triclinic In2ZnSe3S (P1) was studied in r2SCAN, where its band edge's slope at 300 K (valence edge at a fixed lattice) equals 0.25 meV/K, its band edge's zero point shift (valence edge at a fixed lattice) equals 39 meV and its band edge's shift at 300 K (valence edge at a fixed lattice) equals 95 meV. beta-ZnP2 was studied in r2SCAN, where its band edge's slope at 300 K (conduction edge at a fixed lattice) equals -0.16 meV/K, its band edge's zero point shift (conduction edge at a fixed lattice) equals -37 meV and its band edge's shift at 300 K (conduction edge at a fixed lattice) equals -66 meV. cubic ordered Ga0.25Al0.75Sb (P-43m) was studied in r2SCAN, where its band edge's slope at 300 K (conduction edge at a fixed lattice) equals -0.11 meV/K, its band edge's zero point shift (conduction edge at a fixed lattice) equals -14 meV and its band edge's shift at 300 K (conduction edge at a fixed lattice) equals -40 meV. monoclinic Al2CaO4 (P2_1/m) was studied in r2SCAN, where its band edge's slope at 300 K (conduction edge at a fixed lattice) equals -0.25 meV/K, its band edge's zero point shift (conduction edge at a fixed lattice) equals -297 meV and its band edge's shift at 300 K (conduction edge at a fixed lattice) equals -333 meV. altaite (PbTe) was studied in r2SCAN, where its band edge's slope at 300 K (valence edge at a fixed lattice) equals -0.03 meV/K, its band edge's zero point shift (valence edge at a fixed lattice) equals 7 meV and its band edge's shift at 300 K (valence edge at a fixed lattice) equals -1 meV. CuMg2InS4 (I-42m) was studied in r2SCAN, where its band edge's slope at 300 K (conduction edge at a fixed lattice) equals -0.29 meV/K, its band edge's zero point shift (conduction edge at a fixed lattice) equals -55 meV and its band edge's shift at 300 K (conduction edge at a fixed lattice) equals -114 meV.